crystal, space group, theory, conventional cell volume (16 atoms) [Å³], volume per atom [Å³]
TiFeRh₂, Fm3̄m, r2SCAN, 222.9, 13.93